DFT results

Nb6RuPd [I4/mmm] | r²SCAN | ρλ product along the least favorable axis 17.3 ×10⁻¹⁶ Ω m²
Ag2Ga4Al3 [P-1, #2] | r²SCAN | ρλ product along the least favorable axis 13.7 ×10⁻¹⁶ Ω m²
CaMgAg [P-62m, #189] | r²SCAN | ρλ product along the least favorable axis 16.4 ×10⁻¹⁶ Ω m²
V3Co7 [C2/m] | r²SCAN | ρλ product along the least favorable axis 19.3 ×10⁻¹⁶ Ω m² | spin polarization P of the electric current -38 %